DFT results

* IrScLiSb (F$\bar{4}$3m): r2SCAN formation enthalpy -0.88 eV atom⁻¹
* NbTiCaSrO$_{6}$ (F$\bar{4}$3m): r2SCAN+U formation enthalpy -3.28 eV atom⁻¹
* AlCrIr$_{2}$ (I4/mmm): r2SCAN formation enthalpy -0.62 eV atom⁻¹
* B1 LaSb: optB88-vdW formation enthalpy -1.32 eV atom⁻¹; vs experiment: formation enthalpy -70.8 kcal/mol, or -1.54 eV/atom (NaCl type)
* Mn5Ga6 (Immm): r2SCAN+rVV10 (remark: doubtful: it includes the strain energy of another functional's geometry) formation enthalpy -0.20 eV atom⁻¹
* anti-K2NiF4-type Sr$_{4}$Sb$_{2}$O: MACE-MPA-0 (machine-learned potential) formation enthalpy -1.62 eV atom⁻¹
* In$_{7}$NP$_{6}$ (I$\bar{4}$m2): HSE06 formation enthalpy -0.21 eV atom⁻¹
* ZnPt$_{3}$ (P4/mmm): PBEsol formation enthalpy -0.27 eV atom⁻¹
* Rh3Pd2PtO6 (C2/m): r2SCAN+rVV10 (remark: doubtful: it includes the strain energy of another functional's geometry) formation enthalpy -0.79 eV atom⁻¹
* TaV$_{2}$MoC$_{4}$ (Pmm2): r2SCAN formation enthalpy -0.44 eV atom⁻¹
* Ga$_{2}$FeMn (I$\bar{4}$m2): r2SCAN formation enthalpy -0.12 eV atom⁻¹
* NbOTe$_{4}$Cl$_{4}$ (P$\bar{1}$): r2SCAN+rVV10 formation enthalpy -1.09 eV atom⁻¹